Computed values

| Compound | Functional | Remark | Result |
|---|---|---|---|
| NiTe$_2$/MoSSe monolayer (S side down) | r²SCAN+rVV10 | - | unrelaxed work of adhesion 0.305 J m-2; interlayer distance 3.41 angstrom; WF of the contact 4.66 eV; vacuum level with the sheet relative to that without it -0.559 eV |
| TiC(100)/h-BN monolayer | r²SCAN+rVV10 | - | unrelaxed work of adhesion 0.422 J m-2; interlayer distance 3.286 angstrom; WF of the contact 4.588 eV; vacuum level with the sheet relative to that without it -0.488 eV |
| CuZn(110)/SnS$_2$ monolayer | r²SCAN+rVV10 | the sheet didn't stay whole | unrelaxed work of adhesion 4.685 J m-2; interlayer distance 1.732 angstrom; WF of the contact 4.861 eV; vacuum level with the sheet relative to that without it 1.044 eV |
| MoSi$_2$(110)/antimonene monolayer | r²SCAN+rVV10 | - | unrelaxed work of adhesion 1.30 J m-2; interlayer distance 2.64 angstrom; WF of the contact 4.14 eV; vacuum level with the sheet relative to that without it -0.0617 eV |
| Ga(010)/BiOI monolayer | r²SCAN+rVV10 | - | unrelaxed work of adhesion 0.263 J m-2; interlayer distance 3.49 angstrom; WF of the contact 4.89 eV |
| Co(0001)/ZrS$_2$ monolayer | r²SCAN+rVV10 | - | unrelaxed work of adhesion 1.424 J m-2; interlayer distance 2.012 angstrom; WF of the contact 5.122 eV; vacuum level with the sheet relative to that without it 0.080 eV |
| Td-WTe$_2$/MoTe$_2$ monolayer | r²SCAN+rVV10 | - | unrelaxed work of adhesion 0.298 J m-2; interlayer distance 3.489 angstrom; WF of the contact 4.700 eV; vacuum level with the sheet relative to that without it 0.019 eV |
| Ta(100)/MoS$_2$ monolayer | r²SCAN+rVV10 | the sheet didn't stay whole | unrelaxed work of adhesion 4.007 J m-2; interlayer distance 2.021 angstrom; WF of the contact 3.916 eV; vacuum level with the sheet relative to that without it 1.146 eV |
| 1T-TaS$_2$/TiS$_3$ monolayer | r²SCAN+rVV10 | - | unrelaxed work of adhesion 0.301 J m-2; interlayer distance 3.276 angstrom; WF of the contact 5.201 eV |
| Rh(100)/PtSe$_2$ monolayer | r²SCAN+rVV10 | the sheet didn't stay whole | unrelaxed work of adhesion 2.00 J m-2; interlayer distance 2.16 angstrom; WF of the contact 5.21 eV; vacuum level with the sheet relative to that without it -0.140 eV |
| IrTe$_2$/HfS$_2$ monolayer | r²SCAN+rVV10 | - | unrelaxed work of adhesion 0.275 J m-2; interlayer distance 3.339 angstrom; WF of the contact 5.130 eV |
| Cd(0001)/GaSe monolayer | r²SCAN+rVV10 | - | unrelaxed work of adhesion 0.338 J m-2; interlayer distance 3.416 angstrom; WF of the contact 3.884 eV; vacuum level with the sheet relative to that without it -0.044 eV |
| monolayer WSe2 on TaC(100) | r²SCAN+rVV10 | - | unrelaxed work of adhesion 0.574 J m-2; interlayer distance 3.16 angstrom; WF of the contact 3.63 eV; vacuum level with the sheet relative to that without it 0.205 eV |
| Al(111)/WSSe monolayer (S side down) | r²SCAN+rVV10 | - | unrelaxed work of adhesion 0.387 J m-2; interlayer distance 3.271 angstrom; WF of the contact 4.188 eV; vacuum level with the sheet relative to that without it -0.414 eV |
| graphite/MoSSe monolayer (S side down) | r²SCAN+rVV10 | - | unrelaxed work of adhesion 0.325 J m-2; interlayer distance 3.494 angstrom; WF of the contact 4.260 eV; vacuum level with the sheet relative to that without it -0.371 eV |
| PdTe$_2$/TiS$_3$ monolayer | r²SCAN+rVV10 | - | unrelaxed work of adhesion 0.310 J m-2; interlayer distance 3.36 angstrom; WF of the contact 4.79 eV; vacuum level with the sheet relative to that without it 0.269 eV |